Simulation summary

Formula  Space group  Theory  Result
Ag3Na4CsF12  Im-3, No. 204  r²SCAN  states at the Fermi level per eV per atom of its element (Ag 4d) 2.26; states at the Fermi level per eV per atom of its element (F 2p) 0.68
In2SrGeSi  P3m1, No. 156  r²SCAN  colour CIELAB (L*) 77; colour CIELAB (a*) 2; colour CIELAB (b*) -7; colour CIELAB (C*) 7